ordered Hf$_{0.25}$Zr$_{0.5}$Ti$_{0.25}$O$_2$ [Cmmm, No. 65]
functional: PBE
volume of the conventional unit cell: 297.0 Å³
number of atoms in the cell: 24

Ge$_3$Bi$_2$Te$_6$ [R$\bar{3}$m, No. 166]
functional: r²SCAN+rVV10
unit cell volume (hexagonal axes): 997.2 Å³
number of atoms in the cell: 33
volume per atom: 30.22 Å³

KBiTe2 [R-3m]
functional: HSE06
cell volume V (hexagonal axes): 444.9 Å³
number of formula units Z: 3

CO2 [P6222]
functional: PBEsol
cell volume (9 atoms): 72.60 Å³

ZnSnO$_3$ [R3m, No. 160]
functional: r²SCAN+D3(BJ)
volume of the unit cell (hexagonal axes, Z = 3): 175.7 Å³

Nb7Si [I4/mmm]
functional: LAK
unit cell volume (Z = 2): 292.0 Å³

Sr2SbI [R-3m]
functional: LDA
cell volume (hexagonal axes): 438.4 Å³
number of atoms in the cell: 12

Pd$_5$Au$_4$Zn [P4/mmm, No. 123]
functional: r2SCAN
unit cell volume (10 atoms): 157.3 Å³

RuCo2CuRh2Al6 [Pmm2]
functional: PET-OMat-S (machine-learned potential)
cell volume (12 atoms): 154.8 Å³

VNbCN [P4/nmm, No. 129]
functional: r2SCAN
volume of the unit cell: 80.18 Å³
number of formula units Z: 2
volume per atom: 10.02 Å³

NbGe$_2$ [I4/mmm, No. 139]
functional: LDA
unit cell volume (Z = 2): 94.06 Å³
volume per atom: 15.68 Å³

Y$_2$Pt$_2$Te [P$\bar{6}$m2, No. 187]
functional: PET-OMat-S (machine-learned potential)
volume of the unit cell (Z = 1): 128.7 Å³
volume per atom: 25.75 Å³

CsZnSbBr6 [P312]
functional: r2SCAN
unit cell volume (Z = 1): 353.4 Å³
volume per atom: 39.27 Å³

Mg7Mn2O10 [C2]
functional: HSE06
unit-cell volume (Z = 2): 368.6 Å³

Na$_2$SbOF$_5$ [Pmn2$_1$, No. 31]
functional: r²SCAN+rVV10
cell volume (18 atoms): 249.5 Å³

CuMoO$_4$ [C2/c, No. 15]
functional: PBEsol
unit-cell volume (24 atoms): 278.5 Å³
volume per atom: 11.60 Å³

Be4CdS5 [P3m1]
functional: r2SCAN
unit cell volume (20 atoms): 327.2 Å³
volume per atom: 16.36 Å³

LiMgRh8Zn2Ga4 [I4/mmm]
functional: r2SCAN
volume of the unit cell (32 atoms): 428.7 Å³

Mg$_4$Si$_7$O$_{18}$ [Cccm, No. 66]
functional: r2SCAN
volume of the conventional unit cell (116 atoms): 1531 Å³

ErCr$_2$Ga$_2$ [I4/mmm, No. 139]
functional: PBEsol
conventional cell volume (Z = 2): 165.8 Å³
volume per atom: 16.58 Å³

LaTi$_2$TaO$_8$ [I$\bar{4}$m2, No. 119]
functional: PBEsol
cell volume V (Z = 2): 312.2 Å³

Ta4N5 [I4/m]
functional: LDA
cell volume: 194.6 Å³
number of atoms in the cell: 18

AcPtInSn2 [Imm2]
functional: r2SCAN
volume of the conventional unit cell: 262.9 Å³
number of formula units Z: 2
volume per atom: 26.29 Å³

WMo2Fe [Cmmm]
functional: r2SCAN
volume of the conventional unit cell: 118.8 Å³
number of formula units Z: 2
volume per atom: 14.85 Å³

ordered PbS$_{0.2}$Se$_{0.6}$Te$_{0.2}$ [R3m, No. 160]
functional: LDA
unit cell volume (hexagonal axes): 854.5 Å³
number of atoms in the cell: 30

CsAlO$_2$ [Fd$\bar{3}$m, No. 227]
functional: PBE
unit-cell volume (Z = 8): 554.0 Å³
volume per atom: 17.31 Å³

L12 Pt3Mn [Pm-3m]
functional: PBEsol
conventional cell volume: 58.04 Å³
number of atoms in the cell: 4

Sn3Ge2SiN8 [R3m]
functional: PBEsol
unit-cell volume (hexagonal axes, 42 atoms): 472.1 Å³
volume per atom: 11.24 Å³

Ba2Mn2SnAs4 [P-4m2]
functional: r²SCAN+rVV10
volume of the conventional unit cell: 231.8 Å³
number of atoms in the cell: 9

BaRh2Sn [R-3m]
functional: r2SCAN
unit cell volume (hexagonal axes, Z = 3): 304.4 Å³
volume per atom: 25.37 Å³

ZrTaC2 [P4/mmm]
functional: PBEsol
volume of the conventional unit cell (4 atoms): 46.90 Å³

In$_4$Fe$_3$RuGa$_4$ [Imm2, No. 44]
functional: PBEsol
volume of the conventional unit cell (Z = 2): 386.9 Å³